DFT results

Formula	Symmetry	Method	Remark	Result
Sn2Pb2SeSTe2	Pm, #6	LDA	-	unit cell volume 225.0 Å³; number of formula units Z 1
K2TiO2Te	Cmcm	r²SCAN+rVV10	-	unit cell volume (24 atoms) 565.4 Å³
Mg4S5O3	R3, #146	MACE-MPA-0+D3(BJ) (machine-learned potential)	-	unit cell volume (hexagonal axes, Z = 3) 533.9 Å³
Ru2ZrAl	P4/mmm	r2SCAN	-	unit cell volume (4 atoms) 61.40 Å³; volume per atom 15.35 Å³
Sc3Ag2Zn3	P-62m	r²SCAN+SOC	-	unit cell volume 151.5 Å³; number of atoms in the cell 8; volume per atom 18.94 Å³
C3H5N9	P-1, #2	r²SCAN+D3(BJ)	-	unit cell volume (Z = 2) 325.7 Å³
SnPbCdZnRb4	Cm, #8	r2SCAN	-	unit cell volume 657.5 Å³; number of formula units Z 2; volume per atom 41.09 Å³
beta-MgCl2	P-3m1, #164	MACE-MPA-0+D3(BJ) (machine-learned potential)	-	unit cell volume (3 atoms) 66.61 Å³
BiHgK	F-43m, #216	r2SCAN	-	unit cell volume (Z = 4) 406.1 Å³
Pt6FeMn	Fm-3m, #225	PET-OMat-S (machine-learned potential)	not the ground state	unit cell volume 480.8 Å³; number of formula units Z 4
HfSr2O4	Pbam, #55	PBE	-	unit cell volume (Z = 2) 213.1 Å³; volume per atom 15.22 Å³
Mo2VRbO8	P-3m1, #164	r²SCAN+U	-	unit cell volume 210.6 Å³; number of atoms in the cell 12
Au3Cr	Pm-3m, #221	rVV10	-	unit cell volume (Z = 1) 71.53 Å³
PdZrB	Cmcm, #63	r2SCAN	-	unit cell volume 164.9 Å³; number of formula units Z 4
HfMo2O8	P4/nnc	r2SCAN	-	unit cell volume 326.9 Å³; number of atoms in the cell 22
Bi2Ba5O2	P4/mmm, #123	r2SCAN	-	unit cell volume (9 atoms) 310.5 Å³; volume per atom 34.50 Å³
InSc3O	Pm-3m, #221	PBEsol	-	unit cell volume 84.77 Å³; number of atoms in the cell 5
Mn2PBr	R-3m, #166	PBEsol	not the ground state	unit cell volume (hexagonal axes, 12 atoms) 196.2 Å³; volume per atom 16.35 Å³
CdSb2	P-3m1, #164	r²SCAN+rVV10	-	unit cell volume 82.98 Å³; number of atoms in the cell 3
NbTa3O6	P-1, #2	PET-OMAD-S (machine-learned potential)	-	unit cell volume 266.7 Å³; number of atoms in the cell 20
ZrBaAs2O8	C2/m, #12	HSE06	-	unit cell volume 391.5 Å³; number of atoms in the cell 24
ZnAl2O4 spinel	Fd-3m	SevenNet-l3i5 (machine-learned potential)	-	unit cell volume 546.8 Å³; number of formula units Z 8
Sc8Zr2LiZn	I4/mmm	HSEsol	-	unit cell volume (Z = 2) 537.2 Å³
Cd2ZnS2Se	P3m1, #156	MACE-MPA-0 (machine-learned potential)	-	unit cell volume (Z = 1) 152.7 Å³
In3ZrN4	Pm-3m, #221	LDA	-	unit cell volume 99.54 Å³; number of atoms in the cell 8
TaTlRb2Se4	I-42m, #121	r2SCAN	-	unit cell volume 553.2 Å³; number of formula units Z 2
Al2BiYO6	R32, #155	MACE-MPA-0 (machine-learned potential)	-	unit cell volume (hexagonal axes) 325.2 Å³; number of atoms in the cell 30
InAgS2	Pmn21, #31	PBEsol	-	unit cell volume 192.9 Å³; number of atoms in the cell 8; volume per atom 24.11 Å³
GaKTe2	I-42d, #122	r2SCAN	-	unit cell volume 582.6 Å³; number of formula units Z 4
Zn2BaSb	P4mm, #99	HSE06	-	unit cell volume 118.8 Å³; number of formula units Z 1; volume per atom 29.69 Å³
orthorhombic FeCaO3	-	r2SCAN	-	unit cell volume 210.6 Å³; number of atoms in the cell 20; volume per atom 10.53 Å³
NiAs-type NiTe	-	CHGNet 0.3.0 (machine-learned potential)	-	unit cell volume 73.73 Å³; number of formula units Z 2